{"formula": "Bi2Sr2O2Te3", "sg": "C2/m", "case": "for T = 300 K", "xc": "r2SCAN+rVV10", "κ_L along a in a single 100 nm grain [W m⁻¹ K⁻¹]": 0.68, "grain-interior phonon thermal conductivity parallel to b at 100 nm grain size [W m⁻¹ K⁻¹]": 2.0, "lattice contribution to the thermal conductivity along c within one grain of size 100 nm [W m⁻¹ K⁻¹]": 0.82}
{"formula": "calcium copper oxide (CaCu2O4)", "sg": "Pmna", "case": "for T = 300 K", "xc": "DFT (r2SCAN)", "κ_L along a in a single 100 nm grain [W m⁻¹ K⁻¹]": 9.0, "grain-interior phonon thermal conductivity parallel to b at 100 nm grain size [W m⁻¹ K⁻¹]": 2.9, "lattice contribution to the thermal conductivity along c within one grain of size 100 nm [W m⁻¹ K⁻¹]": 6.8}
{"formula": "lanthanum manganese oxide (LaMn2O5)", "sg": "Pbam", "case": "for T = 300 K", "xc": "r2SCAN+U", "κ_L along a in a single 100 nm grain [W m⁻¹ K⁻¹]": 4.2, "grain-interior phonon thermal conductivity parallel to b at 100 nm grain size [W m⁻¹ K⁻¹]": 6.1, "lattice contribution to the thermal conductivity along c within one grain of size 100 nm [W m⁻¹ K⁻¹]": 7.1}
{"formula": "BaMo2P4O14", "sg": "C2/c", "case": "for T = 300 K", "xc": "r2SCAN+U", "κ_L along a in a single 100 nm grain [W m⁻¹ K⁻¹]": 1.5, "grain-interior phonon thermal conductivity parallel to b at 100 nm grain size [W m⁻¹ K⁻¹]": 0.97, "lattice contribution to the thermal conductivity along c within one grain of size 100 nm [W m⁻¹ K⁻¹]": 1.4}